We ran r2SCAN with HSE06 band edges on N replacing O (N_O) in cubic Sr6TiO8 in Fm-3m, No. 225 (Wyckoff position 24e at (0.2, 0, 0)) (remark: further charges may be stable) and found that its ZPL energy for electron capture by the 0 charge state is 2.84 eV, its E_rel (e⁻ capture at q = 0) is 1.38 eV, its ⟨ħω⟩ (e⁻ capture, initial q = 0) is 46 meV, its Huang–Rhys factor (lower bound) for electron capture in the 0 charge state is 30.1, its classical ΔEb for nonradiative electron capture at charge 0 is 0.38 eV and its emission peak energy for radiative electron capture in charge state 0 is 1.46 eV.